| Formula | Space group | Method | Remark | Net moment [μB/formula unit] |
|---|---|---|---|---|
| AlZnNi<sub>3</sub>Y | P2/m | r2SCAN | - | 0.00 |
| alpha-nitrogen(III) fluoride | - | rev-vdW-DF2 | - | 0.00 |
| V<sub>2</sub>TiC | I4/mmm | r2SCAN+rVV10 | - | 0.34 |
| Hg3Se2Br2 | I213 | r2SCAN+D4 | - | 0.00 |
| Mn<sub>3</sub>Sb | P6<sub>3</sub>/mmc | r2SCAN | - | 0.00 |
| CoFeY<sub>2</sub>Ge<sub>2</sub>C | Cm | r2SCAN | - | 0.00 |
| Ti3GeN2 | P63/mmc | PBEsol | - | 0.00 |
| CNSOF<sub>5</sub> | P-1 | r2SCAN+rVV10 | - | 0.00 |
| MnTl<sub>2</sub>SiTe<sub>4</sub> | I-42m | LDA | - | 0.00 |
| Rh<sub>2</sub>MnSi | Fm-3m | PBEsol | - | 4.62 |
| Al<sub>3</sub>Mn | P4<sub>2</sub>/mnm | r2SCAN | other calculations of this phase find no net moment | 1.0 |
| uranyl divanadate | P2<sub>1</sub>/c | HSE06 | - | 0.00 |